Calculated properties

| formula | symmetry | method | energy above hull [meV/atom] | cohesive energy [eV/atom] | density [g/cm³] | formation energy with spin-orbit coupling [eV/atom] |
|---|---|---|---|---|---|---|
| KSbTeSe | P3m1 | r²SCAN+rVV10 | 32 | 2.91 | 4.76 | -0.671 |